Calculated properties

[DFT (r2SCAN)] tetragonal Sc2Gd2Ge2O [I4/mmm]: N_5d(E_F) of Gd in states/(eV·Gd atom) = 0.30, N_4f(E_F) of Gd in states/(eV·Gd atom) = 0.015, N_3d(E_F) of Sc in states/(eV·Sc atom) = 0.45, N_4s(E_F) of Ge in states/(eV·Ge atom) = 0.004, N_4p(E_F) of Ge in states/(eV·Ge atom) = 0.13, N_2p(E_F) of O in states/(eV·O atom) = 0.029
[DFT (r2SCAN)] Zn12GaAl3Sb8Te10 [P1]: shear elastic modulus = 25 GPa, modulus of elasticity = 64 GPa
[hybrid DFT (HSE06)] V2Fe3Ge2 [R3m], (01-12) surface, ending in half a plane of Fe over 2 V, from the bulk band edges: surface ionization energy = 4.5 eV
[DFT (r2SCAN)] orthorhombic InPd8Ge2 [Immm]: ω_p = 4.87 eV, rms Fermi velocity ⟨v_F²⟩^(1/2) = 6.80 ×10⁵ m/s, product of electrical resistivity ρ and carrier mean free path λ = 15.0 ×10⁻¹⁶ Ω m², minimum plasma energy ħω_p = 4.46 eV, maximum plasma frequency = 5.57 eV, product of bulk resistivity and mean free path (ρ_0λ) along the optimal axis = 11.8 ×10⁻¹⁶ Ω m²